[r²SCAN] Sr3CaIr2O9 (P21/c): second-order elastic constant C46 = -10.3 GPa
[r²SCAN] EuIn (#123): magnetic moment per atom = 0.0 μ_B/atom